First-principles data

Within r²SCAN, AlNiY3S7 (P6_3) is found to have an average vibrational frequency of the yttrium atoms of 136 cm⁻¹, an average vibrational frequency of the nickel atoms of 153 cm⁻¹, an average vibrational frequency of the aluminum atoms of 344 cm⁻¹ and an average vibrational frequency of the sulfur atoms of 243 cm⁻¹.

K4PdPu3O12 (Im-3m) was studied in r2SCAN+U, where its first-neighbor distance r(Pu–O) equals 1.96 Å, its first-neighbor distance r(Pd–O) equals 2.24 Å and its first-neighbor distance r(K–O) equals 2.97 Å.

Within r²SCAN, BaRhIrGa2 (P4/nmm) is found to have a real part of the dielectric constant at a wavelength of 633 nm of -0.63 and an ε_2 at 633 nm of 20.

Within r2SCAN+U, CrMgAgCl6 (P-31c) is found to have an electron DOS effective mass of 6.5 m0, a conduction-band effective DOS at 300 K of 4.2e+20 per cm³, an energy separation to the next conduction band of the same spin of 0.00 eV, an E_CBM(opposite spin) − E_CBM of 1.22 eV, an effective mass of holes of 2.0 m0 and a valence-band density-of-states effective mass of 4.1 m0.

Within r²SCAN, LaAu2GeSi (I4mm) is found to have a density of states at the Fermi level with spin-orbit coupling of 0.28 per eV per atom.

Bi2Te3/InSe bilayer was studied in r2SCAN+rVV10 with HSE06 band edges (remark: this method failed a lab check: barrier for holes), where its band offset VBM(InSe) − VBM(Bi2Te3) equals -0.809 eV.

Ni7Ti3 (P-1) was studied in r²SCAN, where its ω_p equals 1.99 eV, its v_F,rms equals 1.60 ×10⁵ m/s, its product of resistivity and mean free path equals 21.3 ×10⁻¹⁶ Ω m², its minimum unscreened plasma frequency equals 1.82 eV, its plasma frequency along the direction where it is highest equals 2.20 eV and its ρλ along the most favorable axis equals 17.5 ×10⁻¹⁶ Ω m².

Within PET-MAD-S 1.6+D3(BJ) (machine-learned potential), ordered Mg0.5Zn0.5SiSb1.5P0.5 (P1) is found to have a mean atomic volume of 26 Å³ per atom.

C12H16Cl4N2O6Pt (P-1) was studied in rVV10, where its effective mass of electrons equals 2.26 m0.

Within r²SCAN, scandium carbodiimide (Sc2(CN2)3) (C2/m) is found to have a C44 of 32.3 GPa, a C55 of 44.0 GPa, a C66 of 71.4 GPa, a C15 of 20.5 GPa, a C25 of 8.6 GPa and a C35 of 1.7 GPa.

CrNiB3 (Cmcm) was studied in r2SCAN with spin–orbit coupling, where its orbital moment μ_L of Cr for spins parallel to the c axis equals -0.017 Bohr magnetons, its orbital moment μ_L of Ni for spins parallel to the c axis equals 0.007 Bohr magnetons and its μ_orb of Ni (spins ∥ a) equals 0.005 Bohr magnetons.

Within strained cells' levels (r2SCAN, without spin-orbit coupling), Sn2PbGeTe4 (Cm) (temperature: 600, bands: hse06, carriers: electrons, doping: 19) is found to have a CBM deformation potential E_def of 3.4 eV.

Within r²SCAN, AuAlSSe (I212121) is found to have a calculated electronic band gap of 1.3 eV.

Au8Sb (I4/mmm) was studied in r²SCAN, where its Bader partial charge averaged over Au sites equals -0.08 e and its Bader partial charge averaged over Sb sites equals 0.63 e.

Within r²SCAN, InAgMg3 (Pm-3m) is found to have a Bader partial charge averaged over Mg sites of 1.42 e, a Bader partial charge averaged over Ag sites of -2.26 e and a Bader partial charge averaged over In sites of -2.00 e.

Pt9Zn2Ga (P4/mmm) was studied in r²SCAN, where its Ga 4p orbital occupancy per atom equals 2.2 and its occupied Ga 4p band centre relative to E_F equals -4.98 eV.

Within SevenNet-l3i5 (machine-learned potential), HfNbSnC (P-3m1) is found to have an elastic modulus C44 of 46.35 GPa, a Poisson's ratio (Hill) of 0.342, a v_L (polycrystal) of 4.535 km/s, a polycrystalline shear wave velocity of 2.222 km/s and a Θ_D (elastic) of 289.7 K.

Within GGA-PBEsol, LuPtP (P-6m2) (on the lattice of YPtP) is found to have a density of states within about 0.2 eV of the Fermi energy of 0.361 states/eV per atom and a Fermi-surface average of v_F of 6.081 10⁵ m/s.

WNb2O6 (P4_2/mnm) was studied in r2SCAN+U, where its effective mass of electrons equals 1.10 m0.

Au2Ti (I4/mmm) (+0.8% uniaxial deformation along [100]) was studied in GGA-PBEsol, where its density of states within about 0.2 eV of the Fermi energy equals 0.615 states/eV per atom, its Fermi-surface average of v_F equals 2.025 10⁵ m/s, its spin polarisation of the electronic states near the Fermi level equals 29.08 %, its highest spin moment of any atom equals 0.235 Bohr magnetons, its energy relative to the unstrained structure equals -0.095 meV atom⁻¹ and its σ (uniaxial, tension positive) equals -0.180 GPa.

Within r2SCAN with spin–orbit coupling, CB electrons in SnGa2O4 (Ama2) is found to have a maximum PF/τ at 300 K of 17 ×10¹⁰ W/(m K² s), a maximum PF/τ at 600 K of 37 ×10¹⁰ W/(m K² s) and a maximum PF/τ at 900 K of 47 ×10¹⁰ W/(m K² s).

Within MACE-MPA-0 (machine-learned potential), Sc2Si2Se7 (C2/m) is found to have a lowest q = 0 optical phonon frequency ν_opt (minus sign if imaginary) of -94.50 cm⁻¹.

Pb2CsBSe4 (R3) was studied in HSE, where its calculated smallest direct gap equals 1.46 eV and its calculated SOC-corrected band gap equals 0.96 eV.

Within r²SCAN, Pt2HfMg (P4/mmm) is found to have a reflectance at 450 nm of 39 %, a reflectance at 550 nm of 50 %, a reflectance at 633 nm of 60 % and a reflectance at 650 nm of 61 %.

PrCsS2 (R-3m) was studied in HISS (remark: 4f levels left out), where its calculated electronic band gap at the HISS level equals 3.44 eV and its calculated E_g^dir − E_g (HISS) equals 0.39 eV.

Within r2SCAN+rVV10, ZrO4N (Pmmn) is found to have a density ρ of 3.34 g/cm³, a decomposition energy (negative if stable) of 262 meV atom⁻¹ and a cohesive energy per atom of 5.46 eV per atom.

Cu2Ag4F9 (C2/c) was studied in r2SCAN+U, where its g(E_F) equals 0.34 per eV per atom.

Within r2SCAN+U, RbCeTa2O7 (P4/mmm) is found to have a formation energy relative to the convex hull of 28 meV atom⁻¹ and a density ρ of 6.91 g/cm³.

Within GGA-PBEsol, In5BP3Sb3 (P3m1) is found to have a formation enthalpy of 0.2 eV per atom.

In2SrN2 (P6_3/mmc) was studied in r²SCAN, where its electron effective mass in the ab plane equals 0.16 m0 and its electron effective mass m_e* along the c direction equals 0.080 m0.

Cu3As4O6F6 (I23) was studied in r2SCAN+U, where its net magnetization equals 0.0 μB per atom.

Within an estimate of Ce³⁺'s light (r2SCAN+U ΔSCF and a learned potential's force constants, scaled to measurement), GdKO2 (R-3m) is found to have an estimated Ce³⁺ 5d→4f emission energy of 2.03 eV.